Simulation summary

Crystal & Space group & Functional & Result \\
\hline
2H-barium nickel trioxide & - & HSE06 hybrid DFT & conventional cell volume (10 atoms) 131.8 Å³ \\
monoclinic AlLaSeS & No. 6 & AM05 & conventional cell volume 177.3 Å³; number of atoms in the cell 8 \\